Computed values

In2IrO6 [Pnnm, No. 58] by r²SCAN (remark: may be too low, without LO-TO splitting) → largest phonon frequency in the Brillouin zone 742 cm^-1
YMnS3 [Pnma, No. 62] by r²SCAN (remark: may be too low, without LO-TO splitting) → largest phonon frequency in the Brillouin zone 333 cm^-1
Ba2Mg2B2TeO10 [Cmce] by r²SCAN → largest phonon frequency in the Brillouin zone 1421 cm^-1, frequency of the uppermost LO branch as q → 0 1405 cm^-1, average phonon frequency 446 cm^-1, Debye temperature from the mean lattice vibrational frequency 855 K, widest phononic band gap 230 cm^-1, zero-point energy correction 82.9 meV atom⁻¹
ZrOSe [P2_13, No. 198] by r²SCAN → largest phonon frequency in the Brillouin zone 571 cm^-1, frequency of the uppermost LO branch as q → 0 571 cm^-1, average phonon frequency 257 cm^-1, Debye temperature from the mean lattice vibrational frequency 493 K, widest phononic band gap 109 cm^-1, zero-point energy correction 47.8 meV atom⁻¹